Simulation summary

We ran hybrid DFT (HSE06) on Al6AsN5 in P31m, #157 and found that its calculated band gap is 4.0 eV.

When ZrCoRu2C in P4/mmm is calculated with DFT (r2SCAN), the magnetisation is 0.21 T and the spin polarisation at Fermi level is -43 %.

We ran r²SCAN+D3(BJ) on IF5 in Cmc21 and found that its density is 3.808 g/cm³, its mean distance to the nearest neighbour is 1.879 Å, its lattice constant a is 6.560 Å, its lattice constant b is 6.814 Å, its lattice constant c is 8.660 Å and its mean distance from the I site to its 5 nearest neighbours is 1.889 Å. Measurements on IF5 (C2/c) find a density of 3.75 g/cm³ (273 K).

When In5Sn7 in Pmm2, #25 is calculated with DFT (r2SCAN), the mean Bader basin volume (In) is 26.0 Å³ and the mean Bader basin volume (Sn) is 27.6 Å³.

When the TaW3(001) surface in Immm, #71 (outermost layer 2 W, subsurface TaW) is calculated with DFT (r2SCAN), the work function is 4.8 eV.

We ran OFR2 on Zr2AgAs4 in P-4m2 and found that its energy of formation is -0.7 eV per atom.

We ran DFT (r2SCAN) on Cm(OH)3 in P6_3/m, #176 and found that its energy of formation is -2.0 eV per atom.

We ran r²SCAN+rVV10 on non-crystalline (SiO2)0.925(B2O3)0.075 (remark: a learned potential made the glass) and found that its density is 2.17 g/cm³.

We ran DFT (r2SCAN) on LaCu2Ge2 in P4/nmm, #129 and found that its plasma frequency is 4.46 eV, its rms Fermi velocity is 6.24 ×10⁵ m/s, its resistivity times mean free path is 16.4 ×10⁻¹⁶ Ω m², its lowest plasma frequency is 3.79 eV, its highest plasma frequency is 4.76 eV and its resistivity times mean free path along best axis is 14.4 ×10⁻¹⁶ Ω m².

We ran r²SCAN+rVV10 on CdSb2S4 in C2/m, #12 and found that its density is 4.68 g/cm³, its energy above competing phases is 12 meV/atom and its cohesive energy is 3.19 eV/atom.

When rhombohedral Al2O3(01-12) covered by CoGa(110), fit 2 is calculated with r²SCAN+rVV10 (remark: this method failed a lab check: work of separation), the work of separation is 1.05 J/m².

We ran r²SCAN with spin–orbit coupling on In2Te3 in I4_1md, #109 and found that its undoped conductivity over relaxation time (900 K) is 0.0021 ×10¹⁸ per Ω m s.

When La2AlN3 in C2/c, #15 is calculated with DFT (r2SCAN), the vibrational free energy (50 K) is 60 meV/atom, the vibrational free energy (100 K) is 58 meV/atom, the vibrational free energy (200 K) is 47 meV/atom, the vibrational free energy (298 K) is 28 meV/atom, the vibrational free energy (600 K) is -68 meV/atom and the vibrational free energy (1000 K) is -252 meV/atom.

We ran DFT (r2SCAN) on Ga4SnO7 in Pmn21 and found that its electron mass (along c) is 0.53 m_e, its electron mass (along b) is 0.67 m_e and its electron mass (along a) is 1.8 m_e.

We ran DFT (r2SCAN) on ScFe12 in I4/mmm, #139 and found that its field gradient Vzz (Sc) is -1.08 ×10²¹ V/m², its field gradient's asymmetry (Sc) is 0.00, its quadrupole coupling size (Sc) is 5.73 MHz and its highest NQR line (Sc) is 1.23 MHz.

We ran DFT (r2SCAN) on CaSc2O4 in Pnma, #62 and found that its rms displacement along one axis at 0 K (Ca) is 0.047 Å, its rms displacement along one axis at 0 K (Sc) is 0.040 Å and its rms displacement along one axis at 0 K (O) is 0.054 Å.

When K2ZrI2Cl4 in I4/mmm, #139 is calculated with hybrid DFT (HSE06), the calculated least direct gap is 3.64 eV, the calculated band gap with spin-orbit coupling is 3.40 eV and the calculated least direct gap with spin-orbit coupling is 3.40 eV.

When stannite Cu2CdSnSe4 in I-42m, #121 is calculated with DFT (r2SCAN), the thermal expansion at 300 K (a) is 10.1 ppm/K, the thermal expansion at 300 K (b) is 10.1 ppm/K and the thermal expansion at 300 K (c) is 7.6 ppm/K.

We ran r²SCAN+rVV10 on the LaNb3S6(0001) surface in P6_322, #182 and found that its surface energy is 1.1 J/m².

When Y3Au4Zn4 in Immm, #71 is calculated with DFT (r2SCAN), the plasma frequency is 4.75 eV, the rms Fermi velocity is 6.00 ×10⁵ m/s, the resistivity times mean free path is 13.7 ×10⁻¹⁶ Ω m², the lowest plasma frequency is 3.68 eV, the highest plasma frequency is 5.24 eV and the resistivity times mean free path along best axis is 11.0 ×10⁻¹⁶ Ω m².

When BaFeSi4O10 in P4/ncc, #130 is calculated with DFT (r2SCAN), the energy of formation is -2.9 eV per atom.

We ran r²SCAN+rVV10 shifted to the HSE06 gap on Rb3Y3TiSe8 in R-3m, #166 and found that its refractive index at long wavelengths is 2.41, its electronic permittivity is 5.80, its refractive index at 589 nm is 2.74, its birefringence at long wavelengths is 0.229, its birefringence at 589 nm is 0.327 and its onset of direct absorption at 1 per μm is 1.85 eV.

We ran DFT (r2SCAN) on the Zr5Sb3S(10-10) surface in P6_3/mcm, #193 (outermost layer Sb, subsurface Zr) and found that its surface energy is 1.3 J/m².

We ran DFT (r2SCAN) on Ni5Ir4 in I4/mmm, #139 and found that its net moment is 0.6 μB per atom.